DFT results

NbWC2 (space group Pnma, no. 62) by r2SCAN meta-GGA => total magnetic moment per atom 0.0 μB/atom
Y3Sc2Ge3 (space group Cm, no. 8) by r2SCAN meta-GGA => calculated density 5.15 g/cm³, formation energy ΔEcp relative to the most competing phases 22 meV per atom, cohesive energy of the solid 4.91 eV/atom, N(EF) 0.51 per eV per atom
MgBe2Cl6 (space group C2, no. 5) by r²SCAN+rVV10 => static relative permittivity 5
TaSeTe (space group R3m, no. 160), free-standing 2D crystal, thickness of 3 layers by PBE+D3(BJ) => theoretical electronic band gap 0.0 eV
ScIr2BeB (space group I4mm, no. 107) by r2SCAN meta-GGA => heat of formation -0.8 eV/atom
L12 MnNi3, transition: Curie by r²SCAN linear response, mean field => linear-response mean-field estimate of the Curie point 1801 K
AgSbI4 (space group P2/m, no. 10) by r²SCAN+rVV10 => heat of formation -0.3 eV/atom
Be2(PO4)F (space group Cc, no. 9) by r2SCAN meta-GGA => heat of formation -2.9 eV/atom
rutile ZnF2 (space group P42/mnm, no. 136), pressurized to 8 GPa by DFT (PBEsol) (remark: without LO-TO splitting) => highest optical phonon frequency at Γ 563 1/cm; vs measured: ZnF2 (rutile, P42/mnm) at ambient pressure: highest zone-centre phonon = 522 cm⁻¹ (single crystal, B2g, Raman)
K3CoO4 (space group I-42m, no. 121) by r²SCAN+U => volume per atom 18 A^3/atom
chalcostibite CuSbS2 by r²SCAN+rVV10 => conduction-band effective mass 0.61 m_e
KRhF4 (space group Cmcm, no. 63) by HSE06 hybrid DFT => theoretical smallest direct band-gap energy Eg,dir 2.59 eV
KTaO3 (space group Pm-3m, no. 221) by DFT (PBEsol) => mean electronic dielectric constant ε∞ 5.552, orientationally averaged refractive index in the long-wavelength limit 2.356, extraordinary minus ordinary refractive index 0.000; vs measured: electronic permittivity = 4.592, refractive index = 2.24 (cubic perovskite, at 633 nm, 298 K)
CsNa2AuS2 (space group I4mm, no. 107) by HSE06 hybrid DFT => theoretical electronic band gap 3.1 eV
Lu3AuO4 (space group Cmcm, no. 63) by r2SCAN meta-GGA => volume per atom 16 A^3/atom
RuMo (space group P-3m1) by DFT (PBEsol) => lowest zone-centre optic mode frequency (negative when imaginary) 68.88 1/cm